DFT results

SrLaCuAlO$_5$ in Pbcm, No. 57 by r2SCAN+U => maximum spin moment within an atomic sphere 0.59 μB, energy change from the most favourable altermagnetic order to the most favourable competing order -65 meV per magnetic atom